Calculated properties

r2SCAN-L predicts that hexagonal Fe1 Sb2 Zr6 [P-62m, No. 189] has a cell volume V of 191.4 Å³ and a number of atoms in the cell of 9.
r2SCAN meta-GGA gives tetragonal Ce1 Mn2 Si2 [I4/mmm, No. 139] a volume of the conventional unit cell (10 atoms) of 178.1 Å³.